Simulation summary

Formula  Symmetry  System  Method  Remark  Result  experiment
Ba2Ir2Sn2B  C2/m  -  DFT (r2SCAN)  -  Vzz at the Ba nucleus 5.11 ×10²¹ V/m²; EFG asymmetry parameter η at the Ba site 0.23; Ba NQCC (absolute value) 29.1 MHz; highest ν_NQR(Ba) 14.7 MHz; Vzz at the Sn nucleus 15.5 ×10²¹ V/m²; EFG asymmetry parameter η at the Sn site 0.55  -
BiIn₅S₂Te₇  #8  -  rVV10  -  V/N 31.8 Å^3/atom  -
ScTa₆Nb₂  #164  uniaxial [112̄0] strain of +2%, laterally clamped  DFT (r2SCAN)  -  mean NN distance 2.806 angstrom; shortest center-to-vertex distance in the Nb coordination polyhedron 2.734 angstrom; maximum distance from Nb to its first-shell neighbors 2.951 angstrom  -
cubic ZnTe (111)B/trigonal CaI₂ (0001)  -  -  r2SCAN+rVV10  -  W_sep 0.220 J/m²; shortest interatomic distance across the interface 2.79 angstrom; interface dipole Δ 1.18 eV  -
La₂ZrCu  #65  -  DFT (r2SCAN)  -  magnetic moment 0.00 μB/atom  -
monoclinic HfTe₃ (001) deposited on orthorhombic NdBO₃ (011)  -  -  r2SCAN+rVV10 with HSE06 band edges  this method failed a lab check: a barrier's change between two metals on one substrate; 4f levels left out  Schottky barrier Φn 5.17 eV; Schottky barrier Φp 1.26 eV  -
EuCu(SeO₃)₂  #15  -  DFT (r2SCAN)  -  V/N 14.8 Å^3/atom  -
Sr₄PbS₅  #87  -  DFT (r2SCAN)  -  directionally averaged hole effective mass (harmonic mean) 0.461 mₑ  -
OsTe₂  #58  -  DFT (r2SCAN)  -  highest polar longitudinal optical phonon frequency 237 1/cm  -
ordered Mg₀.₅Zn₀.₅KF₃  #225  -  DFT (PBEsol)  -  static k value 8.2  -
Nb₄Mo₃Cr  #123  -  DFT (r2SCAN)  -  Bader partial charge averaged over Nb sites 0.52 e; Bader partial charge averaged over Mo sites -0.59 e; Bader partial charge averaged over Cr sites -0.30 e  -
Sr3Ga2P4  C2/c  -  DFT (r2SCAN)  -  shortest Ga–P distance 2.38 angstrom; shortest Sr–P distance 3.00 angstrom  -
ordered Ba₀.₅Sr₀.₅Sn  #38  -  DFT (r2SCAN)  -  density of electronic states at εF 0.30 per eV per atom  -
Ta₃V₇Si₆  #189  -  DFT (PBEsol)  -  theoretical density 8.11 g/cm^3; energy relative to competing phases 28 meV atom⁻¹; DOS(EF) 0.66 per eV per atom  -
cubic NaF (100)/rhombohedral CdCl₂ (0001)  -  -  r2SCAN+rVV10  -  W_sep 0.205 J/m²; shortest interatomic distance across the interface 2.95 angstrom; interface dipole Δ -0.280 eV  -
(001)-oriented scheelite-type BaMoO₄ surface  #88  6.3 Å thick layer  DFT (r2SCAN)  -  calculated band gap 4.43 eV  bulk BaMoO4 (scheelite, I41/a): optical gap 4.5 eV (powder, ball-milled 5 h at 500 rpm, crystallite size 24 nm, UV-Vis absorption)
NbWCo₂  #147  -  DFT (r2SCAN)  -  V/N 14.1 Å^3/atom  -
LiGdBr₄  #88  -  r2SCAN+rVV10  -  magnetic moment 1.17 μB/atom  -
ordered WS₁.₅Te₀.₂₅Se₀.₂₅  #8  -  vdW-DF-C09  -  directionally averaged hole effective mass (harmonic mean) 0.770 mₑ; excess enthalpy over a mechanical mixture of Pm W₂S₃Se and Pm W₂S₃Te 1.221 meV atom⁻¹  -
MgPb₆S₇  #2  S-site Sb (site 4 of 4), substitution level 1/14  hybrid DFT (HSE06)  doubtful: it includes the strain energy of another functional's geometry  substitutional energy 2.67 eV  -
ZrSn₂S₂Se₄  #8  -  r2SCAN+D3(BJ)  -  E_f -0.84 eV/atom  -
(112̄0)-oriented Sr₃ZnRhO₆ surface  #167  top layer 2 Sr, then 2 O  DFT (r2SCAN)  -  site-projected magnetic moment of the outermost Rh atoms 0.51 μB  -
Na4CuTeO6  C2/c  -  hybrid DFT (HSE06)  -  calculated lowest direct bandgap 3.77 eV; calculated band gap including spin-orbit coupling 3.72 eV  -
Co₅Ru  #8  -  DFT (r2SCAN)  -  nearest-neighbour Co–Co distance 2.41 angstrom; shortest Co–Ru distance 2.51 angstrom  -
hexagonal MgB₂  -  CB electrons  r2SCAN with spin–orbit coupling  The undoped crystal's own electrons and holes change the coefficient by 10 μV/K or more up to 10²¹ per cm³ at 300 K, up to 10²¹ at 600 K and up to 10²¹ at 900 K, and the second set's often at heavier doping and lower temperature too. Those values, of which some even have their sign reversed, hang on the overlap, and on giving electrons and holes the same relaxation time. r2SCAN can close a real gap. HSE06 gives these bands no gap  300 K Seebeck coefficient when doped to 1e+18 carriers per cubic centimeter 3 μV K⁻¹; 300 K Seebeck coefficient when doped to 1e+19 carriers per cubic centimeter 3 μV K⁻¹; 300 K Seebeck coefficient when doped to 1e+20 carriers per cubic centimeter 3 μV K⁻¹; 300 K Seebeck coefficient when doped to 1e+21 carriers per cubic centimeter 3 μV K⁻¹  -
ordered Mg₀.₄Zn₀.₆S₀.₂Se₀.₈  #44  -  GAM  -  electron band mass 0.17 mₑ  -
EuAl2Ge  Pnma  -  DFT (r2SCAN)  -  density of electronic states at εF 0.13 per eV per atom  -
In₂AsN  #123  -  optB88-vdW  -  D(E) averaged from about 0.4 eV below to about 0.4 eV above EF 0.510 states/eV per atom; highest zone-center phonon frequency of the computed cell 247.1 1/cm  -
SrCrSeO₆  #5  -  DFT (r2SCAN)  -  stiffness coefficient c44 41.7 GPa; stiffness coefficient c55 46.0 GPa; stiffness coefficient c66 51.2 GPa; stiffness coefficient c15 21.5 GPa; stiffness coefficient c25 -20.6 GPa; stiffness coefficient c35 3.0 GPa  -
KAlGeO₄  #82  -  r2SCAN+D3(BJ)-ATM  -  static k value 5.4  -
ordered Hf₀.₅Zr₀.₅Pd₂Ga  #187  -  DFT (r2SCAN)  -  Drude plasma energy ħΩ_p 4.63 eV; root mean square (RMS) electron velocity on the Fermi surface 4.82 ×10⁵ m/s; product of electrical resistivity ρ and carrier mean free path λ 12.4 ×10⁻¹⁶ Ω m²; lowest Drude plasma frequency 3.49 eV; maximum plasma energy ħω_p 5.11 eV; electrical resistivity times electron mean free path (ρ·λ) for transport along the best axis 10.7 ×10⁻¹⁶ Ω m²  -
HgSb₂F₁₂  #2  -  r2SCAN+rVV10  -  2p orbital population per F atom (occupied states) 5.6; centroid of the occupied F 2p PDOS (E_VBM = 0) -1.71 eV  -